Computed values

Formula & Symmetry & System & Theory & Calculated width of the largest electronic gap close to E$_{F}$ [eV] & Calculated ε(lowest unoccupied) − ε(highest occupied) [eV] \\
\hline
orthorhombic ordered CdS$_{0.25}$Se$_{0.5}$Te$_{0.25}$ & Pma2 & Bi-on-Cd substitution (next to 1 S, 1 Se and 2 Te), substituted fraction x = 1/16 & DFT-PBEsol & 0.787 & 0.000 \\